Calculated properties

- C14 Laves phase YbMg2: DFT (r2SCAN) conventional cell volume 321.8 Å³, number of formula units Z 4, volume per atom 26.82 Å³
- ScInW2O8 (space group P-3m1): SevenNet-l3i5 (machine-learned potential) conventional cell volume (12 atoms) 232.2 Å³, volume per atom 19.35 Å³
- Mg2HgSeTe2 (space group No. 1): DFT (LDA) conventional cell volume 185.3 Å³, number of atoms in the cell 6
- Na3FeO4 (sodium iron oxide) (space group No. 4): DFT (PBE) conventional cell volume 243.2 Å³, number of formula units Z 2
- InTaF3 (indium tantalum fluoride) (space group No. 1): DFT (r2SCAN) conventional cell volume 1399 Å³, number of formula units Z 16, volume per atom 17.49 Å³
- SnGe5S2Te4 (space group No. 8): hybrid DFT (HSE06) conventional cell volume 633.5 Å³, number of formula units Z 2
- Tl3BiTe3 (thallium bismuth telluride) (space group No. 160): r2SCAN+rVV10 conventional cell volume (hexagonal axes) 745.1 Å³, number of atoms in the cell 21, volume per atom 35.48 Å³
- InGa3O6 (space group Cm): DFT (r2SCAN) conventional cell volume (20 atoms) 233.6 Å³, volume per atom 11.68 Å³
- intermetallic LaPd2 (space group No. 227): PET-OMat-S (machine-learned potential) conventional cell volume (Z = 8) 489.1 Å³, volume per atom 20.38 Å³
- Ba2NbO4 (barium niobium oxide) (space group No. 139): MACE-MPA-0 (machine-learned potential) conventional cell volume (Z = 2) 237.7 Å³
- VTe2 (vanadium telluride) (space group No. 164): r2SCAN+D3(BJ) conventional cell volume (3 atoms) 76.93 Å³, volume per atom 25.64 Å³
- Ca2Fe2P2CN (space group No. 74): hybrid DFT (HSE06) conventional cell volume 458.3 Å³, number of atoms in the cell 32, volume per atom 14.32 Å³